Simulation summary

At the DFT (r2SCAN) level, Bi<sub>2</sub>O<sub>2</sub>Se (space group Fmmm) shows a unit cell volume (20 atoms) of 372.4 Å³.
According to AM05, VZrC<sub>2</sub> (space group P-6m2) has a conventional cell volume (4 atoms) of 50.87 Å³.
According to PET-OMat-S (machine-learned potential), WMoO<sub>6</sub> (space group Fm-3m) has a cell volume V of 451.7 Å³ and a number of formula units Z of 4.
According to TM, Pd<sub>2</sub>Tl<sub>3</sub> (space group P-3m1) has a cell volume of 107.9 Å³ and a number of formula units Z of 1.
According to DFT (r2SCAN), Li2Ir (space group P63/mmc) has a unit cell volume (6 atoms) of 87.06 Å³.
At the DFT-PBE level, Ag2Te (space group P21/c) shows a volume of the unit cell of 312.7 Å³ and a number of atoms in the cell of 12.
At the DFT (r2SCAN) level, KZnN (space group P63/mmc) shows a unit-cell volume (6 atoms) of 98.46 Å³ and a volume per atom of 16.41 Å³.
According to DFT-PBEsol, B1 LaSe has a unit cell volume (Z = 4) of 218.2 Å³.
At the hybrid DFT (HSE06) level, Cu2SiSe3 (space group Cmc21) shows a volume of the unit cell (24 atoms) of 505.2 Å³.
According to rev-vdW-DF2, CaBe<sub>2</sub>N<sub>2</sub> (space group I4/mcm) has a cell volume V of 208.8 Å³ and a number of atoms in the cell of 20.
At the GFN1-xTB (tight binding) level, Al<sub>4</sub>PAs<sub>3</sub> (space group Amm2) shows a unit cell volume of 344.6 Å³, a number of formula units Z of 2 and a volume per atom of 21.54 Å³.
According to N12, Y2GaP (space group C2/m) has a conventional cell volume (Z = 2) of 183.3 Å³.
According to DFT (r2SCAN), CaY<sub>2</sub>Te<sub>2</sub>Se<sub>2</sub> (space group P2/m) has a unit cell volume of 223.0 Å³ and a number of atoms in the cell of 7.
At the r²SCAN+rVV10 level, BaSn<sub>2</sub>P<sub>2</sub> (space group R-3m) shows a unit-cell volume (hexagonal axes) of 411.3 Å³, a number of formula units Z of 3 and a volume per atom of 27.42 Å³.
At the RPBE level, IrTe2 (space group P-3m1) shows a cell volume V of 80.35 Å³ and a number of atoms in the cell of 3.
At the DFT (r2SCAN) level, TmCo2Si2 (space group I4/mmm) shows a volume of the conventional unit cell (10 atoms) of 140.5 Å³ and a volume per atom of 14.05 Å³.
According to hybrid DFT (HSE06), Cs<sub>3</sub>CuSiPoTe<sub>3</sub> (space group P2<sub>1</sub>2<sub>1</sub>2<sub>1</sub>) has a cell volume of 1510 Å³ and a number of formula units Z of 4.
At the DFT-PBE level, Ba<sub>6</sub>Ge<sub>25</sub> clathrate shows a unit cell volume of 3235 Å³ and a number of atoms in the cell of 124.
According to DFT (r2SCAN), Sc6CoAs2 (space group P-62m) has a unit cell volume of 177.3 Å³ and a number of atoms in the cell of 9.
According to DFT-PBEsol, ZrGa2Ge (space group P4/mmm) has a conventional cell volume (Z = 1) of 68.44 Å³.
According to DFT-PBE, Li<sub>2</sub>IrFeO<sub>4</sub> (space group R-3m) (remark: doubtful: the run may have ended in a false, metastable or unconverged electronic or spin state) has a cell volume (hexagonal axes) of 225.5 Å³ and a number of atoms in the cell of 24.
According to DFT (r2SCAN), ZnIn2SnN4 (space group I-42m) has a unit cell volume of 232.5 Å³ and a number of formula units Z of 2.
According to r²SCAN+rVV10, RbAg2Sc3Te6 (space group C2/m) has a unit cell volume of 738.7 Å³ and a number of atoms in the cell of 24.
At the r²SCAN+rVV10 level, Cs<sub>3</sub>IO(IO<sub>3</sub>)<sub>2</sub> (space group P1) shows a unit cell volume of 293.2 Å³, a number of formula units Z of 1 and a volume per atom of 22.55 Å³.
At the DFT (r2SCAN) level, Sr<sub>7</sub>CdO<sub>8</sub> (space group Fm-3m) shows a unit cell volume of 1063 Å³ and a number of formula units Z of 4.
At the PET-MAD-S 1.6 (machine-learned potential) level, YScAlN<sub>3</sub> (space group C2/c) shows a cell volume (Z = 4) of 279.5 Å³ and a volume per atom of 11.64 Å³.
At the DFT (r2SCAN) level, NdRuSi<sub>3</sub> (space group I4mm) shows a volume of the unit cell of 176.3 Å³ and a number of atoms in the cell of 10.
According to rev-vdW-DF2, NbSn<sub>2</sub>Se<sub>6</sub> (space group C2/m) has a conventional cell volume of 454.6 Å³, a number of formula units Z of 2 and a volume per atom of 25.26 Å³.
According to DFT (r2SCAN), Cs<sub>4</sub>RuO<sub>4</sub> (space group I4/m) (remark: not the ground state) has a cell volume of 442.8 Å³ and a number of formula units Z of 2.
At the PET-OMat-S (machine-learned potential) level, HfTiIr<sub>4</sub>Zn<sub>2</sub> (space group P4/mmm) shows a volume of the unit cell of 120.5 Å³ and a number of formula units Z of 1.
At the PET-OMat-S (machine-learned potential) level, Ta<sub>3</sub>Pt<sub>2</sub> (space group Fmmm) shows a conventional cell volume (Z = 4) of 344.9 Å³.
According to DFT-PBEsol, TaAs (space group P6<sub>3</sub>mc) has a unit cell volume of 72.17 Å³ and a number of formula units Z of 2.